Calculated properties

With PBEsol, we obtain for BaCuSe2 (P4/nmm) a near-Fermi-level density of states (DOS, window half-width ≈ 0.2 eV) of 0.321 states/eV per atom, an isotropic shear modulus μ (Hill approximation) of 20.84 GPa, an E_VRH of 55.17 GPa, an elastic stiffness c11 of 79.57 GPa, an elastic stiffness c12 of 54.54 GPa and an elastic stiffness c13 of 29.16 GPa. With r2SCAN, we obtain for tetragonal Pd2 Ta5 (#139) a near-Fermi-level density of states (DOS, window half-width ≈ 0.2 eV) of 0.792 states/eV per atom. With PBEsol, we obtain for hexagonal P1 Zn2 Zr6 (#189) a near-Fermi-level density of states (DOS, window half-width ≈ 0.2 eV) of 1.261 states/eV per atom, an isotropic shear modulus μ (Hill approximation) of 42.44 GPa, an E_VRH of 113.8 GPa, an elastic stiffness c11 of 174.9 GPa, an elastic stiffness c12 of 87.85 GPa and an elastic stiffness c13 of 92.06 GPa. With optB86b-vdW, we obtain for monoclinic Cr1 Nb6 (#12) (under uniaxial strain of +0.5% in the [100] direction) a near-Fermi-level density of states (DOS, window half-width ≈ 0.2 eV) of 1.286 states/eV per atom. Calculations on trigonal Ag2 S1 Sn1 Te2 (#156) (fixed In2SnSTe2 cell) with LDA yield a near-Fermi-level density of states (DOS, window half-width ≈ 0.2 eV) of 0.768 states/eV per atom. With WC, we obtain for orthorhombic Rh5 Sn3 (#65) ((001)-plane biaxial strain: -1.2%) a near-Fermi-level density of states (DOS, window half-width ≈ 0.2 eV) of 0.583 states/eV per atom. Calculations on rhombohedral S2 Se2 Sn1 W1 (#160) (under 3 GPa pressure) with LDA yield a near-Fermi-level density of states (DOS, window half-width ≈ 0.2 eV) of 0.222 states/eV per atom. With HSE06, we obtain for tetragonal Ge2 La1 Ru2 Sr1 (#99) (+6.75% shear, axes [100] and [001]) a near-Fermi-level density of states (DOS, window half-width ≈ 0.2 eV) of 0.575 states/eV per atom, a total energy per atom referenced to zero strain of 8.726 meV/atom and a shear stress τ of 1.772 GPa.